At the DFT (PBEsol) level, KYHf2Se6 in Amm2 shows a unit cell volume of 555.5 Å³, a number of atoms in the cell of 20 and a volume per atom of 27.77 Å³.
At the r2SCAN meta-GGA level, FeAl (iron monoaluminide) in P21/m shows a unit cell volume of 101.7 Å³ and a number of atoms in the cell of 8.
At the r²SCAN+rVV10 level, CuTh2Te6 in P21/m shows a unit cell volume of 561.2 Å³ and a number of formula units Z of 2.
At the PBE+U level, Sr2VRuO6 in P-1 shows a unit cell volume of 121.9 Å³, a number of atoms in the cell of 10 and a volume per atom of 12.19 Å³.
According to PET-OMAD-S (machine-learned potential), GeHf2N4 in Pm has a unit cell volume of 209.8 Å³, a number of formula units Z of 2 and a volume per atom of 14.98 Å³.
At the PET-MAD-S 1.6 (machine-learned potential) level, CuAlSnSe4 in I-4 shows a unit cell volume of 353.2 Å³ and a number of formula units Z of 2.
At the HSEsol level, PbMg8Cd7Se8S8 in Cm shows a unit cell volume of 1636 Å³ and a number of atoms in the cell of 64.
At the PET-MAD-S 1.6 (machine-learned potential) level, Zn5SSe3Te in R3m shows a unit cell volume (hexagonal axes) of 695.5 Å³ and a number of formula units Z of 3.